{"formula": "R-3c AlF3(01-12) on P41212 TeO2(100)", "xc": "r2SCAN+rVV10", "work of interfacial separation [J m⁻²]": 0.396, "shortest interatomic distance across the interface [Å]": 1.86, "interface dipole Δ [eV]": 1.67}
{"formula": "P-3m1 SnS2(0001) on R-3 BaSnF6(11-20)", "xc": "r2SCAN+rVV10", "work of interfacial separation [J m⁻²]": 0.209, "shortest interatomic distance across the interface [Å]": 2.97, "interface dipole Δ [eV]": -0.0269}